First-principles data

[r²SCAN] RhSbTe (No. 198) (remark: signs depend on the cell's orientation): electronic EO coefficient r41^el = 0.46 pm/V
[HSE06+D3] Y2Te3 (No. 166): net magnetic moment μ = 0.00 μB/atom
[r²SCAN] TaNb2Mo5 (No. 139): average volume per atom = 16.4 Å³ per atom
[r²SCAN with HSE06 band edges] orthorhombic ZnAs, Zn vacancy, Δμ at the growth limit of lowest defect ΔH_f (remark: further charges may be stable): E_f(q = 0, E_F = E_VBM) = 1.35 eV, E_f(q = -1, E_F = E_VBM) = 1.36 eV, E_f(q = -2, E_F = E_VBM) = 1.39 eV
[r²SCAN with HSE06's shift] amorphous Si0.78Zr0.22O0.78N0.81 (remark: a learned potential made the glass): calculated optical gap E_opt from Tauc extrapolation = 3.979 eV, refractive index at 633 nm = 1.951
[r²SCAN] Zr4MnRu3 (P4/mmm): interband contribution to ε_2 at 3 eV = 17, interband contribution to ε_2 at 5 eV = 13
[r²SCAN+rVV10] C12H16Cl2N4O5 (P-1): electron effective mass = 12.00 m0
[PBEsol] LaFeF6 (No. 225), (110) plane strained biaxially by +1.6%, remaining dimensions unchanged: min. optical phonon freq. at Γ (imag. as negative) = 53.41 1/cm